[vdW-DF-cx] spinel cadmium indate (Fd-3m, no. 227), ε_biax = -2% in the (110) plane: calculated E_g = 0.88 eV
[r2SCAN] InMgYZn (F-43m, no. 216): number of 5p electrons per indium atom in filled states = 3.0, indium 5p band centre (filled states only, Fermi level at zero) = -2.68 eV
[r2SCAN] GaGe3Y4 (Pmm2, no. 25): electron-phonon coupling parameter λ_ep = 0.31, relative contribution of the three lowest phonon branches to λ = 20 %, superconducting transition temperature = 0.00 K, anisotropic T_c = 0.00 K, renormalized Sommerfeld coefficient γ_0(1 + λ_ep) = 13 mJ/(K² mol of formula units), DOS at E_F summed over both spin channels = 0.52 per eV per atom
[r2SCAN] AlF6In (P312, no. 149): formation energy per atom = -3.32 eV atom⁻¹
[PET-OMAD-S (machine-learned potential)] VAgZn2 (P4/mmm): softest optical mode frequency at q = 0 (negative if unstable) = 95.51 cm⁻¹
[HSE06 with spin–orbit coupling] IrPSb (P21/c, no. 14), holes: max. power factor/τ (T = 300 K) = 16 ×10¹⁰ W/(m K² s), max. power factor/τ (T = 600 K) = 43 ×10¹⁰ W/(m K² s), max. power factor/τ (T = 900 K) = 68 ×10¹⁰ W/(m K² s)
[HSE06] thortveitite-type scandium disilicate, ε_biax = +1.5% in the (100) plane: calculated lowest direct band-gap energy E_dir = 6.386 eV, energy relative to the unstrained structure = 4.366 meV/atom, mean in-plane stress σ_∥ (positive = tensile) = 4.044 GPa
[r2SCAN] LaN3Ta (P21/c, no. 14): formation energy relative to the convex hull = 59 meV/atom, cohesive energy per atom = 6.62 eV atom⁻¹, theoretical density = 8.79 g/cm3, formation energy with SOC = -1.371 eV atom⁻¹
[GW (G₀W₀@r2SCAN)] scandium(III) sulfide (P-1, no. 2): calculated E_g = 2.71 eV; vs observed: Sc2S3 (Fddd): band gap 2.8 eV
[r2SCAN with spin–orbit coupling] AgCu2SbSe4 (I-42m, no. 121), conduction-band electrons (remark: The undoped crystal's own electrons and holes change the coefficient by 10 μV/K or more up to 10²⁰ per cm³ at 300 K, up to 10²⁰ at 600 K and up to 10²¹ at 900 K, and the second set's often at heavier doping and lower temperature too. Those values, of which some even have their sign reversed, hang on the overlap, and on giving electrons and holes the same relaxation time. r2SCAN can close a real gap): thermopower S with 1e+18 carriers/cm³ at 300 K = -8 μV/K, thermopower S with 1e+19 carriers/cm³ at 300 K = -21 μV/K, thermopower S with 1e+20 carriers/cm³ at 300 K = -73 μV/K, thermopower S with 1e+21 carriers/cm³ at 300 K = -33 μV/K
[the study of doping limits (r2SCAN, against HSE06's band edges)] CdCu2S2SiTe2 (C2, no. 5): n-type doping limit below the conduction band minimum = 1.01 eV, p-type Fermi level limit above E_v = -0.11 eV
[r2SCAN] Be2H8LiY (P-3m1, no. 164): formation energy per atom = -0.35 eV atom⁻¹